formula  space group  method  result
orthorhombic MnPtO4  Cmmm  r²SCAN+U  energy above hull 20 meV/atom; states at Fermi level 0.19 per eV per atom; unenhanced Sommerfeld coefficient 2.70 mJ/(mol K²); density 8.56 g/cm³; formation energy with spin-orbit coupling -1.278 eV/atom
orthorhombic TiMoBi  Cmcm  r²SCAN+rVV10  energy above hull 80 meV/atom; cohesive energy 4.61 eV/atom; states at Fermi level 0.94 per eV per atom; unenhanced Sommerfeld coefficient 6.63 mJ/(mol K²); density 9.24 g/cm³; formation energy with spin-orbit coupling -0.098 eV/atom
orthorhombic Fe2Pd5Al  Pbam  r2SCAN  energy above hull 18 meV/atom; cohesive energy 4.56 eV/atom; states at Fermi level 0.46 per eV per atom; unenhanced Sommerfeld coefficient 8.72 mJ/(mol K²); density 9.80 g/cm³
tetragonal Pd3Pt2  I4/mmm  r2SCAN  energy above hull 12 meV/atom; cohesive energy 4.76 eV/atom; states at Fermi level 1.46 per eV per atom; unenhanced Sommerfeld coefficient 17.25 mJ/(mol K²); density 15.63 g/cm³; formation energy with spin-orbit coupling -0.027 eV/atom
Tl5RhO4  C2/m  r²SCAN+rVV10  energy above hull 23 meV/atom; cohesive energy 3.62 eV/atom; states at Fermi level 0.24 per eV per atom; unenhanced Sommerfeld coefficient 5.6 mJ/(mol K²); density 10.54 g/cm³; formation energy with spin-orbit coupling -0.673 eV/atom
cubic TiNbMnCo  F-43m  r2SCAN  energy above hull 75 meV/atom; cohesive energy 4.92 eV/atom; states at Fermi level 0.53 per eV per atom; unenhanced Sommerfeld coefficient 4.96 mJ/(mol K²); density 7.69 g/cm³
monoclinic MgAu7Ga2Bi2  C2/m  r2SCAN  energy above hull 74 meV/atom; cohesive energy 3.14 eV/atom; states at Fermi level 0.39 per eV per atom; unenhanced Sommerfeld coefficient 11.2 mJ/(mol K²); density 12.94 g/cm³; formation energy with spin-orbit coupling -0.145 eV/atom
hexagonal LaNiAl9  P63/mmc  r2SCAN  energy above hull 17 meV/atom; cohesive energy 4.04 eV/atom; states at Fermi level 0.41 per eV per atom; unenhanced Sommerfeld coefficient 10.7 mJ/(mol K²); density 3.78 g/cm³
orthorhombic Y3AlGe3  Cmcm  r2SCAN  energy above hull 6 meV/atom; cohesive energy 4.80 eV/atom; states at Fermi level 0.48 per eV per atom; unenhanced Sommerfeld coefficient 7.91 mJ/(mol K²); density 5.60 g/cm³
tetragonal HfTiIr6  P4/mmm  r2SCAN  energy above hull 8 meV/atom; cohesive energy 7.53 eV/atom; states at Fermi level 0.71 per eV per atom; unenhanced Sommerfeld coefficient 13.36 mJ/(mol K²); density 19.34 g/cm³; formation energy with spin-orbit coupling -0.804 eV/atom
tetragonal NbPd5Al4  P4/mmm  r2SCAN  energy above hull 40 meV/atom; cohesive energy 4.90 eV/atom; states at Fermi level 0.43 per eV per atom; unenhanced Sommerfeld coefficient 10.1 mJ/(mol K²); density 8.35 g/cm³
Nb6Mo3Mn  P21/m  r2SCAN  energy above hull 39 meV/atom; cohesive energy 5.93 eV/atom; states at Fermi level 0.77 per eV per atom; unenhanced Sommerfeld coefficient 18.3 mJ/(mol K²); density 8.91 g/cm³